First-principles data

Formula	Space group	Case	Method	E_vac − EF [eV]
Ti-Co-Pd compound Ti4Co3Pd	R-3m, rhombohedral	(11-20) slab, slab thickness = 6.3 Å	PBEsol	4.13